formula, space group, system, functional, remark, result, measured
Sc2Se3, "Fddd, orthorhombic", "fluorine dopant on a selenium site (F_Se), site 32h at 0.12 0.37 0.21, in the growth that favours it most", r2SCAN with HSE06 band edges, further charges may be stable, formation energy in the +1 charge state with the Fermi level at the valence band maximum -0.23 eV; formation energy in the 0 charge state with the Fermi level at the valence band maximum 1.21 eV, -
Ba3MoO9Y2, "C2/c, monoclinic", -, DFT-r2SCAN, -, wavenumber of the highest-lying longitudinal polar phonon 737 1/cm, -
As2Ni5O12, "C2/m, monoclinic", -, DFT-r2SCAN, -, bulk modulus K 119 GPa, -
Ba3SrGe2, Ibam, holes, HSE06 + SOC, -, "Seebeck coefficient (1e+18 cm⁻³ doping, 300 K) 389 uV/K; Seebeck coefficient (1e+19 cm⁻³ doping, 300 K) 219 uV/K; Seebeck coefficient (1e+20 cm⁻³ doping, 300 K) 106 uV/K; Seebeck coefficient (1e+21 cm⁻³ doping, 300 K) 23 uV/K", -
Ir4NiSi2, "R-3m, rhombohedral", "+4.5% biaxial strain in the (0001) plane, other dimensions held", PET-OMAD-S (machine-learned potential), without LO-TO splitting, highest-frequency Γ mode without LO–TO splitting 339 1/cm, -
Cl8Co3Na2, "R-3m, rhombohedral", -, r2SCAN+U, -, "3d-projected electron count per Co site in the occupied bands 7.2; cobalt 3d band centre (filled states only, valence band top at zero) -2.86 eV; 3p-projected electron count per Cl site in the occupied bands 5.6; chlorine 3p band centre (filled states only, valence band top at zero) -1.90 eV", -
chalcopyrite CuGaTe2, "I-42d, tetragonal", "tellurium interstitial (Te_i), in the growth that favours it most", r2SCAN+rVV10 with HSE06 band edges, -, formation energy with the Fermi level at midgap 2.77 eV, -
ZnInAsTe, R3m, As on Te's site, r2SCAN+rVV10 with HSE06 band edges, -, (0/-) CTL above the VBM 0.04 eV; (0/-) CTL below the CBM 0.98 eV, -
Ag2In2Mg2Se5Te, "P1, triclinic", -, HISS+SOC, -, m_e* 0.16 m0, -
LuCu3P2, P-3m1, -, DFT-r2SCAN, -, ρ 8.198 g/cm^3; average nearest-neighbor distance 2.434 Å; a-axis length 3.922 Å; cell parameter along the c axis 6.501 Å; mean distance d_avg of the 14 nearest atoms from the Lu site 3.002 Å, -
Bi2O9SrTa2(103) surface, "I4/mmm, tetragonal", "top layer a half layer of SrO2, then TaO3, from the bulk band edges", DFT-r2SCAN, -, E_vac − E_CBM 3.06 eV, "Bi2O9SrTa2 (Cmc21): surface electron affinity 3.4 eV (film, XPS)"
GeS4Sc2, "C2/m, monoclinic", on the lattice of GeIn2S4, DFT-PBEsol, -, reciprocal of the direction-averaged inverse hole effective mass 0.737 m0, -